DFT results

According to r²SCAN, CaH4C4O6 in C2221 has a rate of change of the top mode's frequency with pressure of -20.1 cm-1/GPa, a mode Grüneisen parameter γ of the highest optical phonon of -0.32, a smallest Gruneisen parameter of phonon modes at 50 cm-1 and above of -1.8 and a bulk modulus of 53 GPa. At the r²SCAN level, hexagonal Sc6RhTe2 in No. 189 (remark: In frozen waves, with the same functional and other k-points, the mode nearest to the one at 32 cm⁻¹ lies at 27i, so that frequency is doubtful) shows a rate of change of the top mode's frequency with pressure of 4.0 cm-1/GPa, a mode Grüneisen parameter γ of the highest optical phonon of 1.21, a smallest Gruneisen parameter of phonon modes at 50 cm-1 and above of 1.0 and a bulk modulus of 77 GPa. According to r²SCAN, tetragonal Sc4ZrN4 in No. 87 has a rate of change of the top mode's frequency with pressure of 3.5 cm-1/GPa, a mode Grüneisen parameter γ of the highest optical phonon of 1.14, a smallest Gruneisen parameter of phonon modes at 50 cm-1 and above of 0.88 and a bulk modulus of 176 GPa. At the r2SCAN+rVV10 level, orthorhombic ScSbTe3 in No. 62 shows a rate of change of the top mode's frequency with pressure of 5.2 cm-1/GPa, a mode Grüneisen parameter γ of the highest optical phonon of 0.55, a smallest Gruneisen parameter of phonon modes at 50 cm-1 and above of -1.2 and a bulk modulus of 27 GPa. At the r²SCAN level, Cu2MnSiS4 in Pmn21 shows a rate of change of the top mode's frequency with pressure of 6.5 cm-1/GPa, a mode Grüneisen parameter γ of the highest optical phonon of 1.03, a smallest Gruneisen parameter of phonon modes at 50 cm-1 and above of -1.8 and a bulk modulus of 81 GPa. According to r²SCAN, tetragonal SrAuSi3 in No. 107 (remark: In frozen waves, with the same functional and other k-points, the mode nearest to the one at 375 cm⁻¹ lies at 356, so that frequency is doubtful) has a rate of change of the top mode's frequency with pressure of 5.8 cm-1/GPa, a mode Grüneisen parameter γ of the highest optical phonon of 1.39, a smallest Gruneisen parameter of phonon modes at 50 cm-1 and above of 1.14 and a bulk modulus of 90 GPa. According to r²SCAN, tetragonal SrNi2Ge2 in No. 139 has a rate of change of the top mode's frequency with pressure of 2.7 cm-1/GPa, a mode Grüneisen parameter γ of the highest optical phonon of 0.74, a smallest Gruneisen parameter of phonon modes at 50 cm-1 and above of 0.74 and a bulk modulus of 69 GPa. At the r²SCAN level, MnCo2Ga3 in P4/mmm shows a rate of change of the top mode's frequency with pressure of 3.2 cm-1/GPa, a mode Grüneisen parameter γ of the highest optical phonon of 1.66, a smallest Gruneisen parameter of phonon modes at 50 cm-1 and above of 1.52 and a bulk modulus of 128 GPa.